CeY3Pa4C8 in R-3m, (01-12) surface by RPBE -> E_ad of N using RPBE -1.27 eV
AgGeSiP3 (001) in Cm, #8 by RPBE -> E_ad of N using RPBE 0.88 eV